DFT results

| formula | symmetry | system | method | remark | result |
|---|---|---|---|---|---|
| LuAsO3 | R3m | - | r2SCAN | doubtful: two programs disagree under PBEsol | m_e* 0.87 mₑ |
| RbPu₃F₁₀ | C2/m, No. 12 | - | r²SCAN+U | - | 2p-projected electron count per F site in the occupied bands 5.5; VBM-referenced center of mass of the occupied F 2p partial DOS -5.57 eV |
| Mn4RhAu3Sb4 | P-43m | - | BEEF-vdW | - | enthalpy of formation -0.08 eV atom⁻¹ |
| YCr₂SiC | Cmcm, No. 63 | (001)-oriented surface, outermost layer Cr, subsurface C | r2SCAN | - | work function 3.83 eV |
| FrTl₂NbS₄ | I4̄2m, No. 121 | uniaxially strained by +0.8% along [110] | PBEsol | without LO-TO splitting | highest phonon wavenumber at q = 0 (without LO–TO splitting) 420 cm-1 |
| HgSbAs | R3m, No. 160 | free holes | r²SCAN + spin-orbit coupling | The undoped crystal's own electrons and holes change the coefficient by 10 μV/K or more up to 10²¹ per cm³ at 300 K, up to 10²¹ at 600 K and up to 10²¹ at 900 K, and the second set's often at heavier doping and lower temperature too. Those values, of which some even have their sign reversed, hang on the overlap, and on giving electrons and holes the same relaxation time. r2SCAN can close a real gap. HSE06 gives these bands no gap | Seebeck coefficient α for a doping density of 1e+18/cm³ at 900 K -48 uV/K; Seebeck coefficient α for a doping density of 1e+19/cm³ at 900 K -48 uV/K; Seebeck coefficient α for a doping density of 1e+20/cm³ at 900 K -46 uV/K; Seebeck coefficient α for a doping density of 1e+21/cm³ at 900 K -9 uV/K |
| NaLaNiCuAs₂ | P6̄m2, No. 187 | 2:2 superlattice | HSE06 | - | mean atomic volume 20.4 Å³/atom |
| MnCo₀.₇₅Ni₀.₂₅Si | Pnma, No. 62 | randomly mixed alloy | r2SCAN | - | mixing energy 10.0 meV atom⁻¹; regular solution parameter Ω 0.160 eV per shared site; net spin magnetic moment per atom 1.24 Bohr magnetons per atom; ρ_calc 6.56 g cm⁻³; (V − V_Vegard)/V_Vegard -0.2 % |